Simulation summary

DFT (PBEsol) predicts that Nb₆PbS₈ in P3̄ has a bulk modulus B of 118 GPa.
r²SCAN+rVV10 predicts that GaMn₆Ge in P4/mmm ((100)-plane biaxial strain: +2%) has a mean atomic volume of 13.4 Å³ per atom.
PET-OMat-S (machine-learned potential) predicts that ZnPdPt in I4mm has a formation energy of -0.42 eV/atom.
DFT (r2SCAN) gives Au₄Mg₇Sr₃ in C2/m a mean atomic volume of 24.5 Å³ per atom.
r²SCAN with HSE06 band edges predicts that Mo-site Nb in MoIn₂O₆ in P4₂/mnm has a ZPL of the conduction-band-to-defect transition (initial charge state 0) of 1.54 eV, a reorganization energy for electron capture by the q = 0 defect of 0.93 eV, an average phonon energy for electron capture in charge state 0 of 47 meV, a HR factor S, lower limit (e⁻ capture, charge state 0) of 20.0, a classical nonradiative multiphonon (NMP) barrier for electron capture in charge state 0 of 0.10 eV and a vertical emission energy for radiative electron capture by the 0 state of 0.60 eV.
DFT (r2SCAN) gives moganite (silica) (at a temperature of 600 K) a 50% quantile of the κL-weighted phonon frequency distribution of 125 cm-1 and a 90% quantile of the κL-weighted phonon frequency distribution of 583 cm-1.
DFT (r2SCAN) predicts that Ru₃CrTa₄ in P4/mmm has a Curie temperature of 109 K, a mean-field critical temperature of 169 K, a paramagnetic Curie–Weiss temperature of 169 K and a magnon band width of 242 meV.
r²SCAN+U gives VCaO₂ in R3̄m (remark: without LO-TO splitting) a top zone-centre optical mode of 488 cm-1.
RPBE predicts that the (001) surface of Ti11Se4 in C2/m has a DFT (RPBE) adsorption energy for O* of -3.387 eV.
DFT (r2SCAN) gives Ni₃Sc₄Y₂C₃ in C2/c a barycentre of the filled part of the C 2p band referenced to the Fermi energy of -1.96 eV.
hybrid DFT (HSE06) gives YAgRb₂F₆ in Fm3̄m a mean atomic volume of 19.4 Å³ per atom.
hybrid DFT (HSE06) gives a thin film exposing the (101̄1) face of Ag₂Pd₇ (~11 Å thick ({311} of the parent cubic lattice), outermost Ag replaced by Li) a theoretical E_gap of 0.00 eV.